compound; symmetry; method; remark; total magnetic moment [μB per formula unit]
NiBr2; R-3m; DFT-PBE; other calculations of this phase find no net moment; 2.00